Compound  Space group  Functional  Cell volume per atom [A^3/atom]
CaRhZn5  P4/mmm, #123  DFT-r2SCAN  18.1